[PBEsol with the coupling to phonons] hexagonal TaB2: linear specific heat coefficient = 4.20 mJ/(mol K²)
[PBEsol with the coupling to phonons] FeSi-type TcSi: linear specific heat coefficient = 4.77 mJ/(mol K²)